We ran r2SCAN+D4 on Zr2Se3 (space group Immm, No. 71) and found that its width of the transparency window above the lowest plasmon is 0.00 eV, its spectral width of the hyperbolic region is 0.00 eV, its C* value in CIELAB colour space is 16, its CIE L* is 54, its a* value is 4 and its b* is -15.